Simulation summary

MgHfZnGa (Pmmm) / DFT-r2SCAN / colour CIELAB (L*) 77 / colour CIELAB (a*) 0.00 / colour CIELAB (b*) 0.00 / colour CIELAB (C*) 0.00
Mn-Rh-Al compound MnRhAl₂ (P4/mmm) / DFT-r2SCAN / states at the Fermi level per eV per atom of its element (Mn 3d) 0.60 / states at the Fermi level per eV per atom of its element (Rh 4d) 0.22 / states at the Fermi level per eV per atom of its element (Al 3p) 0.17
Mg-Ag compound MgAg₅ (Cmmm) / DFT-r2SCAN / states at the Fermi level 0.27 per eV per atom
zinc tungsten nitride ZnWN₂ (P6₃mc), conduction-band electrons / HSE06+SOC / Seebeck coefficient at 600 K (doping 1e+18 per cm³) -235 μV/K / Seebeck coefficient at 600 K (doping 1e+19 per cm³) -398 μV/K / Seebeck coefficient at 600 K (doping 1e+20 per cm³) -231 μV/K / Seebeck coefficient at 600 K (doping 1e+21 per cm³) -88 μV/K
Pt2CuSn4 (R-3m) / DFT-r2SCAN / nearest neighbours (Pt–Cu) 2.58 Å / nearest neighbours (Pt–Sn) 2.69 Å / nearest neighbours (Cu–Sn) 2.81 Å
InWO3 (P-1) / DFT-r2SCAN / energy of formation -1.85 eV/atom
thallium mercury gold telluride TlHgAuTe₂ (P2/c) / r²SCAN+rVV10 / colour CIELAB (L*) 70 / colour CIELAB (a*) 1 / colour CIELAB (b*) -2 / colour CIELAB (C*) 2
sodium neptunium sulfide NaNp₅S₈ (I-4) / DFT-r2SCAN / sizes of spin moments (with spin-orbit coupling, Np) 3.51 μB
Cu₂HgGeTeS₃ (Cm) / r²SCAN+SOC (remark: The undoped crystal's own electrons and holes change the coefficient by 10 μV/K or more up to 10¹⁸ per cm³ at 300 K, up to 10¹⁹ at 600 K and up to 10²⁰ at 900 K, and the second set's often at heavier doping and lower temperature too. Those values, of which some even have their sign reversed, hang on the gap, and on giving electrons and holes the same relaxation time. r2SCAN usually makes a gap too narrow. HSE06 gives these bands a gap of 0.80 eV) / undoped Seebeck coefficient (best conducting, 300 K) -248 μV/K / undoped Seebeck coefficient (best conducting, 600 K) -74 μV/K / undoped Seebeck coefficient (best conducting, 900 K) -63 μV/K / undoped Seebeck coefficient (second, 300 K) -150 μV/K / undoped Seebeck coefficient (second, 600 K) -139 μV/K / undoped Seebeck coefficient (second, 900 K) -125 μV/K
TiSnSe3 (Pnma) / r²SCAN+SOC / valence spin splitting 0.00 meV / valence spin splitting coefficient α 0.00 eV Å / conduction spin splitting 0.00 meV / conduction spin splitting coefficient α 0.00 eV Å
SrRh2Bi2 (P21/m) / DFT-r2SCAN / elastic constant (C46) -8.4 GPa
Ti2AlC on ZnO(000-1) / r²SCAN with HSE06 band edges (remark: this method failed its lab check) / electron barrier -1.08 eV / hole barrier 3.58 eV
Ti₂SSe₃ (Pm), -1.5% uniaxial strain along [100] / BEEF-vdW / density of states within about 0.2 eV of the Fermi level 0.243 states/eV per atom / energy relative to the unstrained cell 0.401 meV/atom / uniaxial stress, positive in tension -0.232 GPa
Ni-Ru-Pt-Al compound Ni₂RuPtAl₄ (R-3m) / DFT-r2SCAN / electrons per atom (filled shells, Al 3p) 2.2 / band centre from the Fermi level (filled shells, Al 3p) -4.65 eV
Mn-Au-Zn compound MnAuZn₂ (I4/mmm) / DFT-r2SCAN / states at the Fermi level per eV per atom of its element (Mn 3d) 0.40 / states at the Fermi level per eV per atom of its element (Au 5d) 0.071 / states at the Fermi level per eV per atom of its element (Zn 3d) 0.005
manganese phosphide Mn₃P (Pm-3m) / DFT-r2SCAN / density 6.56 g/cm³ / energy above competing phases 154 meV/atom / cohesive energy 3.53 eV/atom / states at Fermi level 0.54 per eV per atom; vs observed: Mn3P (I-4): density = 6.698 g/cm³ (X-ray)
Ti-V-Al compound Ti₃VAl₂ (Cmmm) / DFT-r2SCAN / elastic constant (C11) 223 GPa / elastic constant (C12) 31.8 GPa / elastic constant (C13) 117 GPa / elastic constant (C22) 227 GPa / elastic constant (C23) 107 GPa / elastic constant (C33) 144 GPa
yttrium indium aluminum nitride YIn₃AlN₅ (R3m) / SevenNet-0 (machine-learned potential) / elastic constant C44 30.65 GPa / Poisson's ratio (Hill average) 0.338
K3AgF6 (P21/c) / DFT-r2SCAN / hole mass (normal to the ab plane) 11 m_e / hole mass (along b) 14 m_e / hole mass (along a) 16 m_e
hafnium germanide HfGe (Cmcm), (010) surface / DFT-r2SCAN / adsorption energy of whole NH3 in r2SCAN -1.03 eV
Hf5N2 (C2/c) / r²SCAN, for the best-conducting or the mean polarisation (remark: above a zero of ε1 at 0.51 eV that is too damped to count) / energy of the lowest plasmon for the best-conducting or the mean polarisation 16.94 eV
RaSrMnAmO₆ (F-43m) / r²SCAN+U / quadrupole coupling size (O) 4.61 MHz / highest NQR line (O) 1.36 MHz
Sc4Mg3Pd (P4/mmm) / DFT-r2SCAN / field gradient Vzz (Pd) -4.15 ×10²¹ V/m² / field gradient's asymmetry (Pd) 0.00 / quadrupole coupling size (Pd) 66.3 MHz / highest NQR line (Pd) 19.9 MHz
1L-W₀.₇₅Mo₀.₂₅Se₂/1L-ZrS₂ / r²SCAN+rVV10 with HSE06 band edges (remark: this method failed a lab check: barrier for holes) / hole barrier from the lower sheet into the upper -1.578 eV
silver palladium fluoride Ag₂PdF₄, (010) thin film, about 9 Å thick (on the ordered crystal's own axes), with H for the outermost F / r²SCAN-L / electron affinity 4.74 eV
Mg-Pt-Zn compound Mg₂PtZn (I-4m2) / DFT-r2SCAN / absorption of a small sphere in water (400 to 700 nm) 17 μm²/μm³ / absorption of a small sphere in water (700 to 1350 nm) 5.1 μm²/μm³
Mo-Ru-Zn compound MoRu₂Zn (Fm-3m) / DFT-r2SCAN / mean Bader charge (Mo) 0.85 e / mean Bader charge (Ru) -0.58 e / mean Bader charge (Zn) 0.30 e
cesium mercury indium bromide CsHgIn₂Br₈ (R-3) / r²SCAN+rVV10 / electrons per atom (filled shells, Cs 5p) 6.0 / band centre from the valence band top (filled shells, Cs 5p) -8.24 eV / electrons per atom (filled shells, Hg 5d) 10 / band centre from the valence band top (filled shells, Hg 5d) -6.00 eV / electrons per atom (filled shells, In 5s) 0.9 / band centre from the valence band top (filled shells, In 5s) -7.37 eV
lanthanum indium silicide La₂InSi₂ (Pbam) / DFT-r2SCAN / mean interband ε2 from 800 to 2500 nm 32
CrB-type scandium monosilicide, (001) surface, ScSi-terminated, with ScSi beneath / DFT-r2SCAN / tensile surface stress averaged over directions 2.4 N/m
CsTiI₂Cl (Cmcm) / r²SCAN+U+rVV10 / net moment 0.00 μB/atom
Zr-Au-Al compound ZrAu₄Al₃ (R-3m) / DFT-r2SCAN / colour CIELAB (L*) 82 / colour CIELAB (a*) -1 / colour CIELAB (b*) 2 / colour CIELAB (C*) 2